Simulation summary

Crystal & Space group & Functional & Remark & Result \\
\hline
EuOs2Ga10 & Cmcm & PBE+U & - & total magnetic moment per formula unit 0.00 μB \\
LiNi3F7 & C2/c & DFT (r2SCAN) & - & total magnetic moment 0.00 μB/formula unit \\
MgNiFe4O8 & R3m & DFT (PBEsol) & doubtful: a reported test of magnetic order or of stability may not show what is said of it & magnetic moment 6.00 μB per formula unit \\
Rb2Mo8O25 & C2/m & r2SCAN+rVV10 & - & net magnetic moment per formula unit 0.00 μB \\
BaCaRuBO6 & F-43m & MVS & not the ground state & net magnetic moment 3.00 μB per formula unit \\
C22H24Cl2Cu2F2N4O12 & P-1 & r2SCAN+rVV10 & - & total spin moment 0.00 μB/formula unit \\
HoAgTe2 & I4_1/amd & DFT (r2SCAN) & another spin order may be lower & total magnetic moment 3.85 μB/formula unit \\
Ba2Fe4OS5 & P2_1 & DFT (r2SCAN) & - & net magnetic moment 0.00 μB per formula unit \\